DFT results

## SbSiTe3(10-17) (R-3), outermost layer Te, subsurface Te (out of SiTe), Si (out of SiTe), Sb, Te and Te
r2SCAN+rVV10 results
theoretical surface gap: 0.72 eV